Computed values

Sn2ScTaO6 (Fm-3m)
functional: GGA-PBE
cell volume V: 544.2 Å³
number of formula units Z: 4

In2Al2PSbAs2 (Cmm2)
functional: LDA
cell volume V: 406.0 Å³
number of formula units Z: 2
volume per atom: 25.37 Å³

Si3C2 (Cm)
functional: GFN1-xTB (tight binding)
cell volume V: 262.5 Å³
number of formula units Z: 4
volume per atom: 13.12 Å³

Be2Zn3CdSe2Te4 (C2)
functional: r²SCAN
cell volume V (24 atoms): 612.3 Å³

LiGaO2 (I41/amd)
functional: GGA-PBEsol
cell volume V (Z = 4): 139.6 Å³
volume per atom: 8.723 Å³

Nb2MnB4 (Immm)
functional: r²SCAN
cell volume V: 141.1 Å³
number of atoms in the cell: 14

MgFe6P4 (P-6m2)
functional: r²SCAN
cell volume V (11 atoms): 132.1 Å³

BaAgPO4 (I-4)
functional: r²SCAN
cell volume V: 262.5 Å³
number of atoms in the cell: 14
volume per atom: 18.75 Å³